Calculated properties

According to HSE06, MoV$_2$O$_6$ (P$\bar{3}$1m) (on the lattice of Ta2MoO6) (remark: doubtful) has a calculated E$_{gap}$ of 1.0 eV.